Computed values

formula	space group	method	result
ZrMnAu₂	#12	DFT (r2SCAN)	unit cell volume 1138 Å³; number of formula units Z 16
La3BiS6	P21/m	r²SCAN+rVV10	volume of the unit cell (20 atoms) 491.4 Å³; volume per atom 24.57 Å³
Cu₅AgO₂	#8	BEEF-vdW	cell volume V 204.3 Å³; number of formula units Z 2
MgCd₂ZnTe₄	#25	PBEsol+U	volume of the conventional unit cell 257.3 Å³; number of formula units Z 1
Hf2Se4I3Br	P1	r²SCAN+D3(BJ)	volume of the unit cell 312.3 Å³; number of formula units Z 1
Pb₉Te₁₀	#166	DFT (r2SCAN)	volume of the conventional unit cell (hexagonal axes, Z = 3) 1995 Å³; volume per atom 35.00 Å³
ZrTiSiGe	#6	PET-OMAD-S (machine-learned potential)	conventional cell volume 65.60 Å³; number of formula units Z 1
Rh₇Al	#225	OFR2	unit cell volume 432.3 Å³; number of atoms in the cell 32
Al₄PBiSb₂	#115	DFT (LDA)	volume of the conventional unit cell 215.2 Å³; number of atoms in the cell 8; volume per atom 26.91 Å³
CoCl3	R-3	rev-vdW-DF2	unit-cell volume (hexagonal axes, 24 atoms) 475.4 Å³
AgCu2PSe4	I-42m	PET-MAD-S 1.6+D3(BJ) (machine-learned potential)	unit-cell volume 341.5 Å³; number of atoms in the cell 16; volume per atom 21.34 Å³
SiGe	P3m1	r²SCAN+rVV10	unit cell volume 169.2 Å³; number of atoms in the cell 8
AgCuTlInSe₄	#82	PET-OMat-S (machine-learned potential)	unit-cell volume (Z = 2) 443.3 Å³
NeHg₂SbF₆	#10	r²SCAN+rVV10	cell volume V 183.9 Å³; number of formula units Z 1
Cs₂LiMnCl₆	#139	r²SCAN+U	cell volume 537.2 Å³; number of formula units Z 2
WIn₂PO₈	#65	DFT (r2SCAN)	unit-cell volume 263.0 Å³; number of formula units Z 2; volume per atom 10.96 Å³
BeZnGeTe₄	#82	hybrid DFT (HSE06)	volume of the conventional unit cell 401.3 Å³; number of formula units Z 2
SrPt₄Ag	#216	PET-OMAD-S (machine-learned potential)	unit cell volume 432.1 Å³; number of formula units Z 4; volume per atom 18.00 Å³
InAl₄N₄As	#160	MS2	volume of the conventional unit cell (hexagonal axes) 401.0 Å³; number of atoms in the cell 30
SnPtS₄	#10	PBE+D3(BJ)	volume of the unit cell 120.2 Å³; number of formula units Z 1; volume per atom 20.03 Å³
SnNb2Te4	P21/c	r²SCAN+rVV10	volume of the conventional unit cell 391.7 Å³; number of formula units Z 2; volume per atom 27.98 Å³
Pd₄S₅F₃	#44	CHGNet 0.3.0 (machine-learned potential)	unit cell volume 453.4 Å³; number of formula units Z 2
SrLaC₁₂	#123	rev-vdW-DF2	unit cell volume 202.0 Å³; number of atoms in the cell 14
Ti₂FeIr₂PdZn₂	#115	PET-OMat-S (machine-learned potential)	unit cell volume (Z = 1) 112.3 Å³
ZnGePSb	#9	hybrid DFT (HSE06)	unit cell volume 383.9 Å³; number of formula units Z 4; volume per atom 23.99 Å³
Ge₂STe	#123	DFT-PBE	volume of the unit cell 95.24 Å³; number of atoms in the cell 4
Ba₂Cu₄Te₄O₁₁Cl₄	#2	r²SCAN+U	cell volume 892.5 Å³; number of formula units Z 2
Ta2AlC	R3m	SCAN	unit cell volume (hexagonal axes) 169.0 Å³; number of atoms in the cell 12
Ti₂NbSnN	#63	DFT (r2SCAN)	unit cell volume 304.8 Å³; number of atoms in the cell 20; volume per atom 15.24 Å³
Mg₄IrPdGe₂	#187	DFT (LDA)	cell volume 136.3 Å³; number of atoms in the cell 8
W₃ReB₂	#42	DFT (r2SCAN)	cell volume V (Z = 4) 289.4 Å³
CsPbCO3F	P-6m2	DFT-PBEsol	unit cell volume 124.0 Å³; number of atoms in the cell 7